Computed values

Crystal	Space group	Functional	DOS within ~0.2 eV of E_F [states/eV per atom]
TaNbN	P-3m1	rVV10	0.456